{"compound": "Bi2 Nb3", "space_group": "#166", "method": "DFT-r2SCAN", "net magnetic moment [μB per formula unit]": 0.00}
{"compound": "Be1 I12 Y6", "space_group": "#148", "method": "DFT-PBEsol", "net moment [μB/formula unit]": 0.00}
{"compound": "Au2 Li3 Mg1", "space_group": "#164", "method": "DFT-r2SCAN", "magnetic moment per formula unit [μB]": 0.00}
{"compound": "AuTaSe", "space_group": "Pnma", "method": "r2SCAN+rVV10", "net moment [μB/formula unit]": 0.00}
{"compound": "calciborite (CaB2O4)", "method": "DFT-r2SCAN", "net magnetic moment [μB per formula unit]": 0.00}
{"compound": "As2 Ca1 Cu2 Mg1", "space_group": "#166", "method": "DFT-r2SCAN", "net moment [μB/formula unit]": 0.00}
{"compound": "CoCu2", "space_group": "I4/mmm", "method": "DFT-PBE", "remark": "another spin order may be lower", "total spin moment [μB per formula unit]": 1.57}
{"compound": "Cr1 V1", "space_group": "#227", "method": "DFT-r2SCAN", "total magnetic moment [μB/formula unit]": 0.00}
{"compound": "O4 Pt1 V1", "space_group": "#109", "method": "r2SCAN+rVV10", "net moment per formula unit [μB]": 0.00}
{"compound": "Ag2 Cl3 Li1", "space_group": "#36", "method": "DFT-r2SCAN", "magnetic moment [μB per formula unit]": 0.00}
{"compound": "Ti3O", "space_group": "R-3m", "method": "DFT-r2SCAN", "total magnetic moment [μB/formula unit]": 0.00}
{"compound": "BaSrMnS3", "space_group": "Cmcm", "method": "r2SCAN+rVV10", "magnetic moment per formula unit [μB]": 0.00}